DFT results

trinickel tetraselenide (Ni<sub>3</sub>Se<sub>4</sub>) (R-3m) by r2SCAN+rVV10 => colour CIELAB (L*) 84, colour CIELAB (a*) 1, colour CIELAB (b*) 8, colour CIELAB (C*) 8
RbSnBr<sub>2</sub>Cl (I4/mcm) by r2SCAN+rVV10 => field gradient Vzz (Br) 20.5 ×10²¹ V/m², field gradient's asymmetry (Br) 0.01, quadrupole coupling size (Br) 153 MHz, highest NQR line (Br) 76.4 MHz, field gradient Vzz (Cl) 10.2 ×10²¹ V/m², field gradient's asymmetry (Cl) 0.00
yttrium copper telluride YCuTe<sub>2</sub> (P3m1) by r2SCAN and r2SCAN+rVV10 (remark: signs depend on the cell's orientation) => electrons' part of the Pockels coefficient (r22) -1.73 pm/V, electrons' part of the Pockels coefficient (r33) 2.03 pm/V, electrons' part of the Pockels coefficient (r51) 0.64 pm/V, electrons' part of the Pockels coefficient (r13) 0.63 pm/V
aluminum chromium vanadium sulfide AlCr<sub>2</sub>VS<sub>6</sub> (R3) by r2SCAN meta-GGA => quadrupole coupling size (V) 8.81 MHz, highest NQR line (V) 1.89 MHz
F-43m beryllium telluride (110) on P2<sub>1</sub>/c Ag<sub>2</sub>SiS<sub>3</sub>(001) by r2SCAN+rVV10 => work of separation 0.254 J/m², shortest distance across 2.88 Å, interface dipole -0.464 eV
C<sub>7</sub>H<sub>8</sub>O<sub>3</sub> (P2<sub>1</sub>/c) by r2SCAN+rVV10 => electrons per atom (filled shells, C 2p) 2.7, band centre from the valence band top (filled shells, C 2p) -4.50 eV, electrons per atom (filled shells, H 1s) 0.7, band centre from the valence band top (filled shells, H 1s) -5.52 eV, electrons per atom (filled shells, O 2p) 4.6, band centre from the valence band top (filled shells, O 2p) -3.87 eV
LiCuCO3 (P21/c), interstitial O by DD-RSH-CAM (remark: further charges may be stable) => transition level above valence band (-1/-2) 3.84 eV, transition level below conduction band (-1/-2) 1.69 eV
Co-Pd-Ir compound Co<sub>4</sub>Pd<sub>3</sub>Ir (Immm) by SCAN+rVV10 => magnetic moment 1.2 μB/atom